First-principles data

Co1 O3 Sn1 [R3c, no. 161]
functional: r2SCAN+U
S$_{vib}$(50 K): 4.0 J/(mol K)
S$_{vib}$(100 K): 20.0 J/(mol K)
S$_{vib}$(200 K): 59.0 J/(mol K)
S$_{vib}$(298 K): 93.5 J/(mol K)
S$_{vib}$(600 K): 169.0 J/(mol K)
S$_{vib}$(1000 K): 230.0 J/(mol K)

Ba2 Bi1 In1 O1 [P2$_1$/m, no. 11]
functional: r2SCAN+rVV10
S$_{vib}$(50 K): 44.0 J/(mol K)
S$_{vib}$(100 K): 100.0 J/(mol K)
S$_{vib}$(200 K): 172.5 J/(mol K)
S$_{vib}$(298 K): 218.5 J/(mol K)
S$_{vib}$(600 K): 303.5 J/(mol K)
S$_{vib}$(1000 K): 367.0 J/(mol K)

Ba3 O9 Ta2 V1 [P$\bar{3}$m1, no. 164]
functional: r2SCAN+U
S$_{vib}$(50 K): 26 J/(mol K)
S$_{vib}$(100 K): 94 J/(mol K)
S$_{vib}$(200 K): 232 J/(mol K)
S$_{vib}$(298 K): 344 J/(mol K)
S$_{vib}$(600 K): 574 J/(mol K)
S$_{vib}$(1000 K): 759 J/(mol K)

C$_8$H$_{16}$Ba$_2$O$_{14}$ [P$\bar{1}$, no. 2]
functional: r2SCAN+rVV10
S$_{vib}$(50 K): 56 J/(mol K)
S$_{vib}$(100 K): 168 J/(mol K)
S$_{vib}$(200 K): 372 J/(mol K)
S$_{vib}$(298 K): 540 J/(mol K)
S$_{vib}$(600 K): 944 J/(mol K)
S$_{vib}$(1000 K): 1320 J/(mol K)

In2 Ni1 Tb1 [Cmcm, no. 63]
functional: r2SCAN
S$_{vib}$(50 K): 21.6 J/(mol K)
S$_{vib}$(100 K): 64.0 J/(mol K)
S$_{vib}$(200 K): 124.0 J/(mol K)
S$_{vib}$(298 K): 162.0 J/(mol K)
S$_{vib}$(600 K): 230.4 J/(mol K)
S$_{vib}$(1000 K): 281.2 J/(mol K)

Cu1 O14 S2 Tb2 Te2 [P$\bar{1}$, no. 2]
functional: r2SCAN
S$_{vib}$(50 K): 36 J/(mol K)
S$_{vib}$(100 K): 122 J/(mol K)
S$_{vib}$(200 K): 288 J/(mol K)
S$_{vib}$(298 K): 422 J/(mol K)
S$_{vib}$(600 K): 716 J/(mol K)
S$_{vib}$(1000 K): 964 J/(mol K)

S2 Se2 V1 W1 [P$\bar{6}$m2, no. 187]
functional: r2SCAN+rVV10
S$_{vib}$(50 K): 12.0 J/(mol K)
S$_{vib}$(100 K): 43.2 J/(mol K)
S$_{vib}$(200 K): 107.4 J/(mol K)
S$_{vib}$(298 K): 157.2 J/(mol K)
S$_{vib}$(600 K): 255.0 J/(mol K)
S$_{vib}$(1000 K): 330.0 J/(mol K)

Cu2 Mo1 O12 Sr4 W1 [P4/m, no. 83]
functional: r2SCAN
S$_{vib}$(50 K): 36 J/(mol K)
S$_{vib}$(100 K): 132 J/(mol K)
S$_{vib}$(200 K): 320 J/(mol K)
S$_{vib}$(298 K): 468 J/(mol K)
S$_{vib}$(600 K): 776 J/(mol K)
S$_{vib}$(1000 K): 1020 J/(mol K)

Al1 O6 Sc1 Zn3 [R3m, no. 160]
functional: r2SCAN
S$_{vib}$(50 K): 10 J/(mol K)
S$_{vib}$(100 K): 44 J/(mol K)
S$_{vib}$(200 K): 123 J/(mol K)
S$_{vib}$(298 K): 197 J/(mol K)
S$_{vib}$(600 K): 361 J/(mol K)
S$_{vib}$(1000 K): 494 J/(mol K)

Ag3 La1 Se3 [R$\bar{3}$, no. 148]
functional: r2SCAN+rVV10
S$_{vib}$(50 K): 63.0 J/(mol K)
S$_{vib}$(100 K): 144.9 J/(mol K)
S$_{vib}$(200 K): 252.7 J/(mol K)
S$_{vib}$(298 K): 319.9 J/(mol K)
S$_{vib}$(600 K): 440.3 J/(mol K)
S$_{vib}$(1000 K): 529.2 J/(mol K)

jeremejevite Al$_6$(BO$_3$)$_5$F$_3$
functional: r2SCAN
S$_{vib}$(50 K): 6 J/(mol K)
S$_{vib}$(100 K): 35 J/(mol K)
S$_{vib}$(200 K): 157 J/(mol K)
S$_{vib}$(298 K): 296 J/(mol K)
S$_{vib}$(600 K): 655 J/(mol K)
S$_{vib}$(1000 K): 983 J/(mol K)

CaSeO$_4$·2H$_2$O [C2/c, no. 15]
functional: r2SCAN+rVV10
S$_{vib}$(50 K): 17 J/(mol K)
S$_{vib}$(100 K): 56 J/(mol K)
S$_{vib}$(200 K): 134 J/(mol K)
S$_{vib}$(298 K): 200 J/(mol K)
S$_{vib}$(600 K): 346 J/(mol K)
S$_{vib}$(1000 K): 470 J/(mol K)
experiment: standard entropy 53 cal/(mol K) for CaSeO4(H2O)2 (298 K)